{"compound": "Ir2MnAl", "space_group": "R-3m", "method": "r2SCAN meta-GGA", "density [g/cm³]": 14.14, "energy above competing phases [meV/atom]": 6, "cohesive energy [eV/atom]": 6.03, "states at Fermi level [per eV per atom]": 0.23}
{"compound": "Zr2CCl2", "space_group": "P-3m1", "method": "r2SCAN+rVV10", "density [g/cm³]": 4.81, "energy above competing phases [meV/atom]": -127, "cohesive energy [eV/atom]": 6.25, "states at Fermi level [per eV per atom]": 0.28}
{"compound": "FeTiTe", "space_group": "F-43m", "method": "r2SCAN meta-GGA", "density [g/cm³]": 7.70, "energy above competing phases [meV/atom]": 150, "cohesive energy [eV/atom]": 4.28}
{"compound": "K2NaSb", "space_group": "P6_3/mmc", "method": "r2SCAN meta-GGA", "density [g/cm³]": 2.46, "energy above competing phases [meV/atom]": -16, "cohesive energy [eV/atom]": 1.92}